PBEsol run on cubic CdRhNiPb (No. 216) finished: unit cell volume = 261.3 Å³, number of formula units Z = 4
r2SCAN+rVV10 run on orthorhombic In2S3 (No. 55) finished: unit cell volume = 477.8 Å³, number of atoms in the cell = 20, volume per atom = 23.89 Å³
r2SCAN+rVV10 run on α-ZnP2O6 (C2/c) finished: unit cell volume (Z = 4) = 402.8 Å³
PBEsol run on tetragonal Au4Ge (No. 125) finished: unit cell volume (10 atoms) = 181.4 Å³, volume per atom = 18.14 Å³
r2SCAN run on tetragonal Na3Mn2NiAs3 (No. 129) finished: unit cell volume = 352.4 Å³, number of formula units Z = 2, volume per atom = 19.58 Å³
r2SCAN run on tetragonal Mg3Ta2O8 (No. 88) finished: unit cell volume (Z = 8) = 1177 Å³
HSE06 run on orthorhombic Cs2TiO3 (No. 63) finished: unit cell volume (24 atoms) = 566.2 Å³
PBEsol run on AcSc7In8F48 (R-3) finished: unit cell volume (hexagonal axes, 192 atoms) = 3183 Å³
PET-OMAD-S (machine-learned potential) run on PtZn (P63/mmc) finished: unit cell volume = 65.33 Å³, number of atoms in the cell = 4, volume per atom = 16.33 Å³
r2SCAN run on tetragonal ZnBe(SeCN)4 (No. 82) finished: unit cell volume (28 atoms) = 570.9 Å³
r2SCAN run on monoclinic SnSiGe2O8 (No. 15) finished: unit cell volume (48 atoms) = 460.4 Å³, volume per atom = 9.592 Å³
PET-OMat-S (machine-learned potential) run on orthorhombic Hf3VO8 (No. 38) finished: unit cell volume = 261.9 Å³, number of atoms in the cell = 24